Calculated properties

Crystal & Space group & System & Method & Remark & Result \\
\hline
film of Cu (001) on TiO$_{2}$ (100) (rutile structure) & - & - & r2SCAN+rVV10 & this method failed a lab check: a work of adhesion's change between two substrates & work of separation 0.92 J/m²; work of adhesion (at most twice the metal's surface energy) 0.92 J/m²; contact angle 123 degrees \\
TiCoRhSn & F-43m & - & r2SCAN & - & volume 15 Å³ per atom \\
Fd-3m ZnGa2O4(100) on Fm-3m NdN(100) & - & - & r2SCAN+rVV10 & - & work of separation 1.62 J/m²; shortest distance across 1.90 Å \\
Li3Ba2US6 & C2/m & - & r2SCAN+rVV10 & - & formation energy -1.8 eV per atom \\
Cu$_{3}$POSe$_{3}$ & Cm & - & r2SCAN & - & largest Pockels coefficient 8.86 pm/V; largest n3r 219 pm/V; largest n3r over the permittivity along the field 21.6 pm/V \\
Cd$_{3}$ZnCl$_{8}$ & R$\bar{3}$m & - & r2SCAN+rVV10 & - & hole mass (in the ab plane) 3.0 m_e; hole mass (along c) 1.5 m_e \\
In$_{4}$GeS$_{4}$ & Pa$\bar{3}$ & at 600 K & r2SCAN & - & cubic forces at classical thermal displacements percent of harmonic 27; four phonon percent of heat carrying phonons scattering 11; tunnelling percent of conductivity 11 \\
Ni$_{4}$Rh & I4/mmm & - & r2SCAN & - & resistivity times mean free path along worst axis 7.39 ×10⁻¹⁶ Ω m²; spin polarisation of current 21 % \\
Ti$_{3}$CO & C2/c & - & r2SCAN & - & shear modulus 101 GPa; Young's modulus 257 GPa; Poisson ratio 0.27; density 4.89 g/cm³; hydrostatic bulk modulus 187 GPa; universal anisotropy index 0.09 \\
TmMn$_{2}$Ge$_{2}$ & I4/mmm & +3% biaxial strain in the (110) plane, other dimensions held & PBEsol+DMFT & - & largest lasting moment of a d shell in the paramagnet 2.439 μB; largest instantaneous moment of a d shell 2.931 μB \\
KLiSb$_{2}$S$_{4}$ & Cmcm & - & r2SCAN & - & volume 24 Å³ per atom \\
IrHCl₄ & C2/c, No. 15 & - & HSE06 & - & calculated band gap 3.5 eV \\
LaCu$_{0.625}$Ga$_{0.375}$O$_{3}$ & R$\bar{3}$c & random solid solution & HSE06 & - & calculated band gap 1.8 eV \\
PtAu$_{2}$Sn$_{2}$Ge$_{2}$ & C2/m & - & r2SCAN & - & states at the Fermi level 0.32 per eV per atom \\
Cs$_{3}$Ce$_{2}$YSe$_{6}$ & C2/m & - & r2SCAN+rVV10 & - & mean Bader basin volume (Cs) 38.1 Å³; mean Bader basin volume (Ce) 21.6 Å³; mean Bader basin volume (Y) 15.7 Å³; mean Bader basin volume (Se) 39.0 Å³ \\
RbSnSbTe$_{3}$ & P2$_{1}$/m & - & r2SCAN+rVV10 & - & volume 38 Å³ per atom \\